Simulation summary

Formula, Space group, Method, Interband ε2 (3 eV), Interband ε2 (5 eV)
tetragonal Ti2NbSi2, P4/mbm, r2SCAN, 17, 8.9
SrLaRh, P3m1, r²SCAN+rVV10, 11, 3.4